First-principles data

Compound; Symmetry; Theory; Result
Hf2NbC3; Immm; DFT (PBE); volume of the unit cell (12 atoms) 144.6 Å³
Y6N5; C2/m; r2SCAN meta-GGA; volume of the unit cell (22 atoms) 357.3 Å³
Ca2HfO4; Pbam; r2SCAN+rVV10; "volume of the unit cell 181.7 Å³; number of formula units Z 2"
Hf2Sn; I4/mcm; r2SCAN meta-GGA; "volume of the unit cell 263.8 Å³; number of atoms in the cell 12; volume per atom 21.98 Å³"